TiRh₂Cu (P4/mmm, No. 123) / r²SCAN / ΔE_f: -0.56 eV atom⁻¹
ordered Hf₀.₅Zr₀.₅SSe (P1, No. 1) / rVV10 / ΔE_f: -1.50 eV atom⁻¹
SrCu₄P₃ (P4/mmm, No. 123) / GGA-PBEsol / ΔE_f: -0.43 eV atom⁻¹
Nb₆CuAg₃ (Amm2, No. 38) / AM05 (remark: doubtful: it includes the strain energy of another functional's geometry) / ΔE_f: 0.10 eV atom⁻¹
MgAs₂O₆ (P3̄1m, No. 162) / r²SCAN / ΔE_f: -1.77 eV atom⁻¹
Li₄Cr₃Ti₅O₁₆ (Cm, No. 8) / r²SCAN+U / ΔE_f: -2.85 eV atom⁻¹
Na₂Sr₂N (P3̄m1, No. 164) / r²SCAN / ΔE_f: -0.41 eV atom⁻¹
SrLa₃Cr₄O₁₂ (Cm, No. 8) / r²SCAN / ΔE_f: -3.06 eV atom⁻¹
Ge2Sn4SiC (Amm2) / r²SCAN / ΔE_f: 0.41 eV atom⁻¹
Pb₃GeSn₂ (P3m1, No. 156) / PET-OMAD-S (machine-learned potential) / ΔE_f: 0.19 eV atom⁻¹
Nb3Zn2 (I4/mmm) / HSE / ΔE_f: 0.04 eV atom⁻¹
ScAgHfSe₄ (Imma, No. 74) / MACE-MPA-0+D3(BJ) (machine-learned potential) / ΔE_f: -1.21 eV atom⁻¹
ZrGe (Fm-3m) / r²SCAN / ΔE_f: -0.85 eV atom⁻¹
SrAgF₄ (I4/mcm, No. 140) / r²SCAN+SOC / ΔE_f: -2.75 eV atom⁻¹
BaMg₂Sn₄ (Immm, No. 71) / r²SCAN / ΔE_f: -0.32 eV atom⁻¹
ordered Hf₀.₅Zr₀.₅GeO₄ (Cmmm, No. 65) / GGA-PBEsol / ΔE_f: -2.54 eV atom⁻¹
YNi₆Si₆ (P4̄b2, No. 117) / r²SCAN / ΔE_f: -0.66 eV atom⁻¹
NiIr₂Se₄ (Fd3̄m, No. 227) / r²SCAN / ΔE_f: -0.34 eV atom⁻¹
Cd₃BeS₃Se (P4/mmm, No. 123) / SOGGA (remark: doubtful: it includes the strain energy of another functional's geometry) / ΔE_f: -0.34 eV atom⁻¹
K₄BeAsP (R3m, No. 160) / HSE / ΔE_f: -0.46 eV atom⁻¹
NdDyS₃ (Pnma, No. 62) / r²SCAN / ΔE_f: -2.41 eV atom⁻¹
CeRhTe (F4̄3m, No. 216) / r²SCAN / ΔE_f: -1.23 eV atom⁻¹
AuCd2GaO4 (I-42m) / HSE / ΔE_f: -0.97 eV atom⁻¹
SrIrPdAl₅ (Imm2, No. 44) / r²SCAN / ΔE_f: -0.70 eV atom⁻¹
Lu₂FeGa₈ (P4/mmm, No. 123) / r²SCAN / ΔE_f: -0.41 eV atom⁻¹
WMn₂AlB₄ (Pmmm, No. 47) / HSE (remark: doubtful) / ΔE_f: -0.14 eV atom⁻¹
Sc₃N₂S (Immm, No. 71) / PET-OMAD-S (machine-learned potential) / ΔE_f: -1.96 eV atom⁻¹
Dy₄GaSbS₉ (Aea2, No. 41) / r²SCANh / ΔE_f: -1.84 eV atom⁻¹
Cu₃PtZn (C2/c, No. 15) / HSE / ΔE_f: -0.24 eV atom⁻¹
A15 Ti3Ir (Pm-3n) / r²SCAN / ΔE_f: -0.61 eV atom⁻¹
SrAg2GeSi (I4mm) / r²SCAN+D3(BJ) (remark: doubtful: it includes the strain energy of another functional's geometry) / ΔE_f: -0.34 eV atom⁻¹
Mg₂ZrNbN₄ (P2/m, No. 10) / r²SCAN / ΔE_f: -1.39 eV atom⁻¹